First-principles data

magnesite (magnesium carbonate)
functional: revPBE
unit cell volume (hexagonal axes): 299.0 Å³
number of atoms in the cell: 30

L12 Fe3Ni
functional: MACE-MPA-0 (machine-learned potential)
volume of the conventional unit cell: 46.33 Å³
number of formula units Z: 1

ZnIn2SnSb4 [I-42m, no. 121]
functional: HSE06
unit cell volume: 533.8 Å³
number of formula units Z: 2

Ba2SrIrO6 [Fm-3m]
functional: SevenNet-0 (machine-learned potential)
remark: not the ground state
cell volume (Z = 4): 652.0 Å³

Ba2US6 [P4_2/nmc, no. 137]
functional: r²SCAN+rVV10
unit cell volume (Z = 2): 466.6 Å³

ZrIrSn [P-62c]
functional: r²SCAN+D4
cell volume V: 343.3 Å³
number of atoms in the cell: 18
volume per atom: 19.07 Å³

TlAlO2 [R-3m, no. 166]
functional: r²SCAN
cell volume V (hexagonal axes, 12 atoms): 150.4 Å³

MgZnO2 [R-3m, no. 166]
functional: PBEsol+U+D4
conventional cell volume (hexagonal axes): 113.0 Å³
number of atoms in the cell: 12
volume per atom: 9.417 Å³

B2 PdAl
functional: RPBE
volume of the conventional unit cell (2 atoms): 29.74 Å³

Rb5SmO4 [Pmmn, no. 59]
functional: r²SCAN+rVV10
unit cell volume (Z = 2): 502.2 Å³

ZnIn3AsSe4 [P1, no. 1]
functional: r²SCAN+D4
unit cell volume: 247.4 Å³
number of atoms in the cell: 9

Au2GaGe2 [Cmc2_1, no. 36]
functional: HSE06
volume of the unit cell: 418.1 Å³
number of formula units Z: 4

Cd4S3O [P-43m]
functional: SevenNet-l3i5 (machine-learned potential)
conventional cell volume (Z = 1): 189.0 Å³

Mg3Ag13 [P4mm, no. 99]
functional: EAM (force field)
volume of the conventional unit cell: 286.5 Å³
number of formula units Z: 1

α-chromium(III) oxyhydroxide [R3m, no. 160]
functional: r²SCAN
cell volume V (hexagonal axes): 103.8 Å³
number of formula units Z: 3

Fe11O16 [Cc]
functional: r²SCAN+U
unit-cell volume (Z = 4): 1177 Å³